rock-salt gallium nitride was studied in SevenNet-0+D3(BJ) (machine-learned potential), where its unit cell volume (Z = 4) equals 76.71 Å³.
Within r2SCAN+rVV10, BaSr3Ni in I4mm is found to have a unit cell volume (10 atoms) of 450.3 Å³.
Within optB88-vdW, alpha-CsPbI3 in Pm-3m is found to have a unit cell volume (Z = 1) of 261.9 Å³.
Within DFT-PBEsol, Ga4NPAs2 in P-4m2 is found to have a unit cell volume (8 atoms) of 150.0 Å³.
YLuRu6C4 in P6/mmm was studied in DFT-PBE, where its unit cell volume equals 150.6 Å³, its number of atoms in the cell equals 12 and its volume per atom equals 12.55 Å³.
Within DFT (LDA), NiSnSb in R-3m is found to have a unit cell volume (hexagonal axes, 18 atoms) of 359.5 Å³.
Mg2Ni3P in R-3m was studied in DFT-PBEsol, where its unit cell volume (hexagonal axes) equals 225.5 Å³, its number of formula units Z equals 3 and its volume per atom equals 12.53 Å³.
ZnSiO3 in R3c was studied in rigid-ion Morse (force field), where its unit cell volume (hexagonal axes, 30 atoms) equals 265.5 Å³.
Within DFT-HSE06, HfZrInAl in P4mm is found to have a unit cell volume of 81.11 Å³, a number of atoms in the cell of 4 and a volume per atom of 20.28 Å³.
ZrPt7 in I4/mmm was studied in DFT-r2SCAN, where its unit cell volume (Z = 2) equals 253.1 Å³.
NiPt3 in P4/mmm was studied in rSCAN (remark: not the ground state; doubtful), where its unit cell volume (4 atoms) equals 57.03 Å³ and its volume per atom equals 14.26 Å³.
Within PET-OMAD-S (machine-learned potential), CoAl2 in Fm-3m is found to have a unit cell volume (12 atoms) of 176.8 Å³.
Within SCAN+rVV10, Cd5STe4 in Imm2 is found to have a unit cell volume (20 atoms) of 645.5 Å³ and a volume per atom of 32.27 Å³.
Within PET-OMat-S (machine-learned potential), Ni4AgCuIn2 in Pm is found to have a unit cell volume (Z = 1) of 112.9 Å³.
Within DFT-r2SCAN, zinc-blende lithium bromide is found to have a unit cell volume (8 atoms) of 198.3 Å³ and a volume per atom of 24.78 Å³.
NaLiBa6N2 in P-6m2 was studied in DFT-PBEsol, where its unit cell volume equals 404.0 Å³, its number of atoms in the cell equals 10 and its volume per atom equals 40.40 Å³.
Within DFT-PBEsol, Na2F3 in R-3c is found to have a unit cell volume (hexagonal axes, 30 atoms) of 423.8 Å³.
Pt2CoAl3 in P4/mmm was studied in DFT-PBEsol, where its unit cell volume (Z = 1) equals 79.61 Å³.
Rb2Pt in Fm-3m was studied in PET-MAD-S 1.6+D3(BJ) (machine-learned potential), where its unit cell volume (Z = 4) equals 462.1 Å³.
cotunnite tantalum oxynitride was studied in DFT-r2SCAN, where its unit cell volume equals 109.8 Å³, its number of atoms in the cell equals 12 and its volume per atom equals 9.150 Å³.
Ti2Sn in P63/mmc was studied in DFT-r2SCAN, where its unit cell volume (6 atoms) equals 109.1 Å³ and its volume per atom equals 18.19 Å³.
Within DFT-PBEsol, IrCuAl2 in Cmme is found to have a unit cell volume (16 atoms) of 211.8 Å³.
Within DFT (LDA), Cr3Si-type Nb3Sb is found to have a unit cell volume of 140.8 Å³ and a number of atoms in the cell of 8.
CuMnP2S6 in C2 was studied in r2SCAN+rVV10, where its unit cell volume (20 atoms) equals 394.4 Å³.